First-principles data

HfI2Br2 (P2/c) by r2SCAN+rVV10 => volume of the conventional unit cell (Z = 2) 364.5 Å³